Computed values

* triclinic TaTeO5 (P1): r2SCAN (remark: signs depend on the cell's orientation) electrooptic constant r43 -1.79 pm/V, electrooptic constant r52 1.72 pm/V, electrooptic constant r41 1.27 pm/V, electrooptic constant r33 -1.01 pm/V, electrooptic constant r63 0.73 pm/V, electrooptic constant r42 -0.68 pm/V